| compound | functional | remark | electron barrier [eV] | hole barrier [eV] |
|---|---|---|---|---|
| Nb3B4 (001) on top of SiS2 (110), coincidence cell 2 | r²SCAN+rVV10 with HSE06 band edges | this method failed a lab check: a barrier's change between two metals on one substrate | 1.34 | 2.53 |
| TiSi2 on BAs (001) | r²SCAN with HSE06 band edges | this method failed a lab check: a barrier's change between two contacts on one III–V crystal; this method failed a lab check: a barrier's change between two nitrides or other such compounds on Si or Ge | 1.27 | 0.489 |
| VNi3 (101) on top of hexagonal MoS2 (0001) | r²SCAN+rVV10 with HSE06 band edges | this method failed a lab check: a barrier's change between two metals on one substrate | 0.673 | 0.774 |
| PtGa2 on BeTe (001) | r²SCAN with HSE06 band edges | this method failed a lab check: a barrier's change between two contacts on one III–V crystal; this method failed a lab check: a barrier's change between two nitrides or other such compounds on Si or Ge | 1.67 | 0.741 |